First-principles data

Formula	Symmetry	Theory	Remark	Result
AgInSe2	R3m	r2SCAN meta-GGA	-	cell volume (hexagonal axes) 339.7 Å³; number of atoms in the cell 12
Hg₃As₂BrCl	P1, no. 1	rVV10	-	unit-cell volume 212.3 Å³; number of formula units Z 1
La₃SbBiAs	C2/c, no. 15	DFT (PBEsol)	-	cell volume (24 atoms) 776.8 Å³
CuTiAs₂	P4/nmm, no. 129	r2SCAN meta-GGA	-	volume of the unit cell (8 atoms) 124.6 Å³; volume per atom 15.57 Å³
W₅Mn₂	C2/m, no. 12	DFT (PBEsol)	-	conventional cell volume 201.7 Å³; number of formula units Z 2
CoTi₂	I4/mmm, no. 139	N12	-	volume of the conventional unit cell (Z = 2) 82.71 Å³
Y₆Si₂BiSe₃	C2/m, no. 12	r²SCAN+rVV10	-	unit cell volume (Z = 2) 615.1 Å³
IrAgK₂Cl₆	P-3m1, no. 164	r²SCAN+rVV10	-	cell volume 265.6 Å³; number of formula units Z 1
Ni₃B₂	Immm, no. 71	r2SCAN meta-GGA	-	volume of the unit cell 84.05 Å³; number of formula units Z 2
Ge₂O	P-3m1, no. 164	SevenNet-l3i5 (machine-learned potential)	doubtful: it relaxed to a cell whose proportions differ from the given one's by over 8%	conventional cell volume (Z = 1) 43.06 Å³
CaMgTl2	Fm-3m	DFT (PBEsol)	-	unit-cell volume (Z = 4) 405.4 Å³
Mo5NiIr4	P4/mmm	r2SCAN meta-GGA	-	conventional cell volume 144.3 Å³; number of atoms in the cell 10